Computed values

Q: What does HSE06 hybrid DFT give for ordered Sr0.5Ca0.5Br2 in P2/m?
A: The calculated band-gap energy is 5.56 eV.

Task: estimate the HSE06 hybrid DFT result for MnMoF6 in R-3.
Answer: calculated band-gap energy 2.27 eV